We ran DFT-r2SCAN on Ta5Pd2 [I4/mmm, no. 139] and found that its ⟨V_Bader⟩(Ta) is 16.9 Å^3 and its ⟨V_Bader⟩(Pd) is 17.6 Å^3.